r²SCAN predicts that the tetragonal Cr1 O4 Sc1(110) surface [I4_1/amd, No. 141] (outermost layer 2 O, subsurface ScCr) has a surface energy γ of 0.7 J/m2.

r2SCAN with HSE06 band edges gives the H interstitial (H_i) in quartz-type BAsO4 [P3_121, No. 152] a ZPL for capture of a valence-band hole (initial charge state -1) of 3.74 eV, a structural relaxation energy after a defect of charge -1 captures a hole of 1.47 eV, an average phonon energy ⟨ħω⟩ for hole trapping at a defect of charge -1 of 69 meV, a lower bound on the Huang–Rhys factor S for hole capture in charge state -1 of 21.4, a crossing-point barrier for nonradiative multiphonon hole capture by the center in charge state -1 of 0.88 eV and a free-to-bound emission peak (radiative hole capture, initial q = -1) of 2.28 eV.

GGA-PBEsol predicts that rhombohedral Al1 As2 In3 Sb2 [R3m, No. 160] has a bulk modulus B of 50 GPa.

r2SCAN+U gives orthorhombic Ca1 Fe1 Ni2 O12 P3 [Imma, No. 74] a ratio of bulk modulus to shear modulus of 1.86, a v_l of 7.42 km/s, a shear wave velocity of 4.16 km/s, a mean acoustic wave velocity of 4.63 km/s, a Debye temperature θ_D of 610 K and a minimum phonon thermal conductivity of 1.7 W m⁻¹ K⁻¹.

r2SCAN+rVV10 gives TlW3Te3 [P63/m] a bulk modulus B of 45 GPa.

r²SCAN gives the cubic Mg1 O1 Sc3(100) surface [Pm-3m, No. 221] (remark: on the Sc2O side of (100), next to Sc) a kinetic barrier to dissociation of surface-bound NH3 with the r2SCAN meta-GGA of 0.56 eV, a dissociative chemisorption energy of NH3 with fragments on neighbouring sites at the r²SCAN level of -2.75 eV and a transition-state energy E_TS for dissociative adsorption of NH3 (r²SCAN) of -0.317 eV.

r2SCAN+U gives monoclinic Li3 Ni2 O6 Ru1 [C2, No. 5] a largest atomic magnetic moment of 1.68 μ_B, a net magnetization of 0.00 T and a ferromagnetic stabilization energy relative to the lowest competing magnetic order of -43 meV per magnetic atom.

r²SCAN gives orthorhombic La3 Si1 Sn1 [Cmmm, No. 65] a largest local spin moment inside an integration sphere of 0.12 μ_B.